Calculated properties

1. Y₂CI₂ (P3̄c1): r2SCAN+rVV10 interlayer sliding barrier 0.23 meV/Å², energy barrier for interlayer sliding at the more resistant gap if two exist 0.23 meV/Å²
2. GaAs (gallium(III) arsenide), antisite As on the Ga sublattice complexed with antisite As on the Ga sublattice: DFT-HSE06 (remark: the host may rearrange around As_Ga–As_Ga(0)) metastable (+/0) donor level above the valence band 0.68 eV, metastable (+/0) donor level below the conduction band 0.67 eV
3. FePt₂Cu (I4/mmm): DFT-r2SCAN color coordinate L* 84, CIE 1976 a* coordinate -1, CIE 1976 b* coordinate 0.00, C* (CIELAB color) 1
4. PdAgSb6 (C2/m): r2SCAN+rVV10 per-atom electron population of the occupied Pd(4d) states 9.2, occupied Pd 4d band center relative to the Fermi level -3.90 eV, per-atom electron population of the occupied Ag(4d) states 9.7, occupied Ag 4d band center relative to the Fermi level -5.42 eV, per-atom electron population of the occupied Sb(5s) states 1.8, occupied Sb 5s band center relative to the Fermi level -9.39 eV
5. Pr(HPO₃)(H₂PO₂)·2H₂O (P2₁2₁2₁): r2SCAN+rVV10 bulk modulus K 22 GPa
6. Na₂Sm₂Ti₃O₁₀ (I4/mmm): DFT-r2SCAN Pugh ratio (K/G) 2.07, speed of sound (longitudinal) 6.55 km s⁻¹, shear wave velocity 3.55 km s⁻¹, vm 3.96 km s⁻¹, characteristic Debye temperature Θ 514 K, amorphous limit of the lattice thermal conductivity 1.4 W m-1 K-1
7. Ti₃Ru (Cmcm): MACE-MPA-0 (machine-learned potential) G_Hill 44.39 GPa, modulus of elasticity (Hill average) 121.2 GPa, energy difference ΔE with respect to the Immm phase 69.42 meV/atom, polycrystalline Poisson's ratio ν (Hill average) 0.365, longitudinal wave velocity of the polycrystalline aggregate 5.663 km s⁻¹, isotropic aggregate VS 2.612 km s⁻¹
8. HfZr3Au2 (P4mm): DFT-HSE06 lowest zone-center optical phonon frequency (negative if imaginary) 60.32 1/cm
9. Sc₃IrO (R3̄c): DFT-r2SCAN ħω_p 2.93 eV, Fermi velocity vF (rms) 2.43 ×10⁵ m/s, electrical resistivity times electron MFP 15.3 ×10⁻¹⁶ Ω m², minimum plasma frequency 2.45 eV, largest intraband plasma frequency 3.13 eV, ρλ along the most favorable axis 13.6 ×10⁻¹⁶ Ω m²
10. GaSnIO6 (P312): DFT-PBEsol enthalpy of formation -1.03 eV atom⁻¹
11. Pb₂Br₃F (C2/m): r2SCAN+rVV10 density-of-states mass of conduction electrons 0.76 m_0, effective density of states for electrons at T = 300 K 1.7e+19 cm⁻³, energy separation between the two lowest conduction bands 0.62 eV, effective mass of a hole (m*h) 1.7 m_0, hole density-of-states effective mass 1.9 m_0, effective density of states in the valence band at 300 K 6.4e+19 cm⁻³
12. K4PbO4 (P-1), electrons: HSE06 + SOC Seebeck coefficient S at T = 300 K and doping concentration 1e+18 cm⁻³ -416 μV/K, Seebeck coefficient S at T = 300 K and doping concentration 1e+19 cm⁻³ -224 μV/K, Seebeck coefficient S at T = 300 K and doping concentration 1e+20 cm⁻³ -75 μV/K
13. Sc₃Mg₄Al (Immm), (0 1 3) surface, half a plane of Al termination above Mg: DFT-r2SCAN E_surf 1.13 J/m²
14. CaCuScSeS2 (Cmcm): DFT-r2SCAN electron Fröhlich parameter αe 1.80, polaron binding energy for electrons 64 meV, electron polaron mass 1.4 m_0, hole Fröhlich parameter αh 1.58, polaronic binding energy of a hole 57 meV, mean energy of the longitudinal polar phonons 35 meV
15. wolframite-type MgMoO4 (P2/c), Li on Mg's site, in the growth that favours it most: r2SCAN with HSE06 band edges formation energy (charge +1, Fermi level at VBM) 1.54 eV, formation energy (charge 0, Fermi level at VBM) 1.95 eV, formation energy (charge -1, Fermi level at VBM) 2.91 eV
16. L12 Pt₃Ni: vdW-DF-C09 computed band-gap energy 0.00 eV